Calculated properties

Pd8InSb2 (C2/m, No. 12) / r2SCAN / number of 4d electrons per palladium atom in filled states 9.4 / barycentre of the filled part of the Pd 4d band referenced to the Fermi energy -2.81 eV / number of 5s electrons per indium atom in filled states 1.1 / barycentre of the filled part of the In 5s band referenced to the Fermi energy -6.26 eV / number of 5p electrons per indium atom in filled states 2.0 / barycentre of the filled part of the In 5p band referenced to the Fermi energy -3.38 eV
Zr2Co3 (Cmce, No. 64) / r2SCAN / number of 4d electrons per zirconium atom in filled states 3.1 / barycentre of the filled part of the Zr 4d band referenced to the Fermi energy -2.31 eV / number of 3d electrons per cobalt atom in filled states 7.8 / barycentre of the filled part of the Co 3d band referenced to the Fermi energy -2.45 eV
ZrIrP (P21/m, No. 11) / r2SCAN / number of 4d electrons per zirconium atom in filled states 3.2 / barycentre of the filled part of the Zr 4d band referenced to the Fermi energy -3.36 eV / number of 5d electrons per iridium atom in filled states 7.9 / barycentre of the filled part of the Ir 5d band referenced to the Fermi energy -3.71 eV / number of 3p electrons per phosphorus atom in filled states 3.6 / barycentre of the filled part of the P 3p band referenced to the Fermi energy -5.58 eV
Nb3BP (Cmcm, No. 63) / r2SCAN / number of 4d electrons per niobium atom in filled states 4.2 / barycentre of the filled part of the Nb 4d band referenced to the Fermi energy -2.98 eV / number of 2p electrons per boron atom in filled states 2.4 / barycentre of the filled part of the B 2p band referenced to the Fermi energy -3.25 eV / number of 3p electrons per phosphorus atom in filled states 3.5 / barycentre of the filled part of the P 3p band referenced to the Fermi energy -4.93 eV
Ba3Ga2Pb2 (Immm, No. 71) / r2SCAN / number of 5p electrons per barium atom in filled states 6.0 / barycentre of the filled part of the Ba 5p band referenced to the Fermi energy -14.22 eV / number of 4s electrons per gallium atom in filled states 1.2 / barycentre of the filled part of the Ga 4s band referenced to the Fermi energy -6.28 eV / number of 4p electrons per gallium atom in filled states 2.5 / barycentre of the filled part of the Ga 4p band referenced to the Fermi energy -2.41 eV
InAl2CrSe6 (C2/c, No. 15) / r2SCAN / number of 5s electrons per indium atom in filled states 1.0 / In 5s-band center vs. VBM (occupied states) -6.10 eV / number of 5p electrons per indium atom in filled states 1.6 / number of 3p electrons per aluminum atom in filled states 1.6 / number of 3d electrons per chromium atom in filled states 4.7 / Cr 3d-band center vs. VBM (occupied states) -2.25 eV
C6H4Ag2N8 (Pna21, No. 33) / r2SCAN+rVV10 / number of 1s electrons per hydrogen atom in filled states 0.7 / H 1s-band center vs. VBM (occupied states) -6.78 eV
La3Mg7Ga4 (C2/m, No. 12) / r2SCAN / number of 5d electrons per lanthanum atom in filled states 2.5 / barycentre of the filled part of the La 5d band referenced to the Fermi energy -1.60 eV / number of 4f electrons per lanthanum atom in filled states 0.1 / barycentre of the filled part of the La 4f band referenced to the Fermi energy -1.09 eV / number of 4s electrons per gallium atom in filled states 1.4 / barycentre of the filled part of the Ga 4s band referenced to the Fermi energy -6.16 eV
BaZrSe3 (Pnma) / r2SCAN+rVV10 / number of 5p electrons per barium atom in filled states 6.0 / Ba 5p-band center vs. VBM (occupied states) -12.30 eV / number of 4d electrons per zirconium atom in filled states 2.7 / number of 4p electrons per selenium atom in filled states 4.9 / Se 4p-band center vs. VBM (occupied states) -1.94 eV
Sr3SeF3 (R-3, No. 148) / r2SCAN / number of 4p electrons per selenium atom in filled states 5.4 / Se 4p-band center vs. VBM (occupied states) -3.53 eV / number of 2p electrons per fluorine atom in filled states 5.8 / F 2p-band center vs. VBM (occupied states) -7.24 eV
YCu4 (I4/mmm, No. 139) / r2SCAN / number of 4d electrons per yttrium atom in filled states 2.5 / barycentre of the filled part of the Y 4d band referenced to the Fermi energy -2.61 eV / number of 3d electrons per copper atom in filled states 9.8 / barycentre of the filled part of the Cu 3d band referenced to the Fermi energy -3.03 eV
IrBiSb (P21/c, No. 14) / r2SCAN / number of 5s electrons per antimony atom in filled states 1.7 / barycentre of the filled part of the Sb 5s band referenced to the Fermi energy -9.79 eV / number of 5p electrons per antimony atom in filled states 3.2 / barycentre of the filled part of the Sb 5p band referenced to the Fermi energy -3.75 eV